δ-CsSnI3
functional: r2SCAN+rVV10
electron mass (along b): 0.24 m_e
electron mass (along a): 1.9 m_e
electron mass (along c): 21 m_e

Sr2MgAg3In4 (P-4m2)
functional: r2SCAN
width of hyperbolic range: 0.00 eV
mean interband ε2 from 800 to 2500 nm: 28

Cu10Te4S13 (Cm), Cu self-interstitial (Cu(i))
functional: r2SCAN with HSE06 band edges
transition level above valence band (+1/0): 0.98 eV
transition level below conduction band (+1/0): 0.27 eV
transition level above valence band (0/-1): 1.06 eV
transition level below conduction band (0/-1): 0.19 eV

BaPdTe, (110) slab, thickness: approx. 11 Å, indexing: ordered cell
functional: HISS
electron affinity: 2.57 eV